Calculated properties

Sn3AgAu3 (R-3) / PET-OMat-S (machine-learned potential) / heat of formation: -0.12 eV/atom
WSnTiO7 (P2_1) / r2SCAN+rVV10 / heat of formation: -2.51 eV/atom
AuBaGe3 (I4mm) / GGA-PBEsol / heat of formation: -0.53 eV/atom
Sr5BaS2Se4 (Cm) / DFT-LDA (remark: doubtful: it includes the strain energy of another functional's geometry) / heat of formation: -2.30 eV/atom
Ca2PtP (Amm2) / DFT-LDA / heat of formation: -1.05 eV/atom
OsAc2LiSe6 (Fm-3m) / BEEF-vdW / heat of formation: -0.98 eV/atom
WTiCa2O6 (P2_1/c) / r2SCAN+U / heat of formation: -3.03 eV/atom
Ga2AlAg3O6 (C2/m) / vdW-DF2 / heat of formation: -1.64 eV/atom
HfNF (Pmmn) / r2SCAN+rVV10 / heat of formation: -2.81 eV/atom
V4IBr7 (P3m1) / DFT-LDA (remark: not the ground state; doubtful: it includes the strain energy of another functional's geometry) / heat of formation: -1.08 eV/atom
Al3Ba3N5 (P-1) / r²SCAN / heat of formation: -1.17 eV/atom
Ge2WO5 (P-1) / r²SCAN / heat of formation: -1.76 eV/atom
GaZr2Y (P4/mmm) / r2SCAN+rVV10 / heat of formation: -0.23 eV/atom
Co3Sc2Ge5 (Cmc2_1) / r²SCAN / heat of formation: -0.42 eV/atom
GaBiAg2S4 (I-42m) / GGA-PBEsol / heat of formation: -0.32 eV/atom
ErSi (Cmcm) / revPBE / heat of formation: -0.80 eV/atom